Computed values

[r2SCAN] cubic Au2AgGe (space group Fm-3m): ΔHf = 0.08 eV per atom
[r2SCAN+U] orthorhombic CaNi2O4 (space group Pnma): ΔHf = -1.67 eV per atom
[PET-OMat-S (machine-learned potential)] tetragonal Ca4BiTe2I (space group I4/mmm): ΔHf = -1.41 eV per atom
[RPA@r2SCAN] tetragonal ScInAl2N4 (space group P4/mmm): ΔHf = -0.97 eV per atom
[r2SCAN] Zr3PbC2 MAX phase: ΔHf = -0.90 eV per atom
[r2SCAN] monoclinic V2Pd8Ga (space group C2/m): ΔHf = -0.33 eV per atom
[r2SCAN] rhombohedral In4P3As (space group R3m): ΔHf = -0.38 eV per atom
[PBEsol] Cd3Pt4Al (space group I4/mmm): ΔHf = -0.49 eV per atom
[PBEsol] hexagonal AgCuFe2O4 (space group P-6m2): ΔHf = -0.94 eV per atom
[MACE-MPA-0 (machine-learned potential)] hexagonal WAu2 (space group P6/mmm): ΔHf = 0.51 eV per atom
[PET-OMat-S (machine-learned potential)] cubic YIr4In (space group F-43m): ΔHf = -0.39 eV per atom
[r2SCAN+rVV10] CrBO4 (space group I-4): ΔHf = -2.05 eV per atom
[PBEsol] triclinic Mg2Cd4Se3STe2 (space group P1): ΔHf = -0.69 eV per atom
[r2SCAN] tetragonal Pa3Hg (space group P4/mmm): ΔHf = -0.03 eV per atom
[r2SCAN] monoclinic RbCuPdS5 (space group P2_1/m): ΔHf = -0.54 eV per atom
[r2SCAN] triclinic Fr2SiO2(OH)2 (space group P-1): ΔHf = -2.00 eV per atom